Simulation summary

DFT (r2SCAN) run on monoclinic CuPt6Ni (space group No. 12) finished: (ρλ)_max (worst transport axis) = 11.1 ×10⁻¹⁶ Ω m², spin polarisation of the current = 32 %
r2SCAN+U run on orthorhombic CaNiFeO9P2 (space group No. 62) finished: electric field gradient (EFG) Vzz at calcium nuclei = -2.55 ×10²¹ V/m², (Vxx − Vyy)/Vzz at the Ca site = 0.72, unsigned quadrupole coupling constant (QCC) of Ca = 2.51 MHz, Ca NQR frequency ν_NQR (highest line) = 0.509 MHz, electric field gradient (EFG) Vzz at nickel nuclei = -3.85 ×10²¹ V/m², (Vxx − Vyy)/Vzz at the Ni site = 0.37
DFT (r2SCAN) run on Ba2Sr2In (space group I4/mmm) finished: bulk/shear modulus ratio = 1.63, longitudinal sound velocity = 2.59 km s⁻¹, S-wave velocity VS = 1.50 km s⁻¹, Debye sound velocity vD = 1.67 km s⁻¹, Debye temperature = 133 K, minimum lattice contribution to the thermal conductivity = 0.22 W m⁻¹ K⁻¹
HSE06 + spin-orbit coupling run on ScSeS (space group C2/m) finished: S (undoped, τ ∝ 1/DOS, 600 K) = -279 uV/K, S (undoped, τ ∝ 1/DOS, 900 K) = -292 uV/K
hybrid DFT (HSE06) run on Ca3ScNSb2 (space group Immm), +1% uniaxial strain along [010] finished: distance from Ca to its farthest first-shell neighbor = 2.573 angstrom, ⟨ε⊥⟩ = -0.155 %
r2SCAN+U shifted to the HSE06 gap run on monoclinic Ni3CuLi4O8 (space group No. 12) finished: theoretical offset of the absorption onset above the band gap = 0.37 eV, direct absorption onset at α = 10 μm⁻¹ = 2.45 eV, 589 nm absorption coefficient due to k-conserving transitions = 0.00 per μm, ideal solar cell efficiency for a 0.5 μm thick absorber with direct absorption only = 13.4 %
DFT (r2SCAN) run on Ca2Pt6SiB (space group R-3m) finished: unscreened Drude plasma frequency ħω_p = 3.62 eV, minimum unscreened plasma energy over polarizations = 3.49 eV, LSPR quality factor −ε′/ε″ (λ = 633 nm) = 0.00, αs (opaque sample) = 44 %, fraction of daylight transmitted by a 10-nm-thick film = 23 %, energy width ΔE of the hyperbolic window = 0.00 eV
r2SCAN with HSE06's shift run on amorphous AlLaYOxNy (Al:La:Y = 82:10:8, O:N = 68:32) (remark: a learned potential made the glass) finished: n(633 nm) = 1.896
r2SCAN+U run on WP3O9 (space group Cc) finished: vibrational free energy at 50 K = 99 meV per atom, vibrational free energy at 100 K = 97 meV per atom, vibrational free energy at 200 K = 89 meV per atom, vibrational free energy at 298 K = 75 meV per atom, vibrational free energy at 600 K = 2 meV per atom, vibrational free energy at 1000 K = -145 meV per atom
r2SCAN+rVV10 shifted to the HSE06 gap run on triclinic ordered SnSe1.5S0.5 (space group No. 2) finished: refractive index n at 589 nm for polarisation normal to (100) = 3.04, refractive index at 589 nm at 22° to the c axis = 3.23, principal refractive index at 589 nm (8° from b) = 3.25
PET-MAD-S 1.6 (machine-learned potential) run on tetragonal BiCdBaF (space group No. 129) finished: lowest Γ-point phonon frequency excluding acoustic modes (imaginary reported as negative) = 37.83 cm-1
r2SCAN+rVV10 run on orthorhombic BaCu2S2(101) on a rhombohedral NaYS2(0001) substrate finished: ideal work of separation = 0.80 J/m², closest atomic contact across the interface = 2.59 angstrom, interface dipole = 3.38 eV